Compound & Space group & Method & Result \\
\hline
Ba3LaMo3O12 & R3c & r2SCAN+U & spin-spiral stabilization energy relative to the most stable collinear configuration 0.0 meV per magnetic atom; deviation from collinearity of the nearest mutually rotated spins in the spin spiral 0.00 degrees; turn angle per unit length of the magnetic spiral 0 ° per nm \\
ScCo3B2 & P6/mmm & r2SCAN meta-GGA & spin-spiral stabilization energy relative to the most stable collinear configuration 0.0 meV per magnetic atom; turn angle per unit length of the magnetic spiral 0 ° per nm; deviation from collinearity of the nearest mutually rotated spins in the spin spiral 0.00 degrees \\
AgNiFeSnO5 & Pca21 & r2SCAN+U & spin-spiral stabilization energy relative to the most stable collinear configuration 3.3 meV per magnetic atom; deviation from collinearity of the nearest mutually rotated spins in the spin spiral 90 degrees \\